r2SCAN+U+rVV10 run on α-CrF4 finished: c_v at 298 K = 0.760 J g⁻¹ K⁻¹
r²SCAN run on K3Cd2OsO6 (C2/m) finished: energy above the convex hull = 8 meV/atom, E_coh = 3.92 eV/atom, ρ_calc = 6.02 g cm⁻³, heat of formation with spin-orbit effects included = -1.437 eV/atom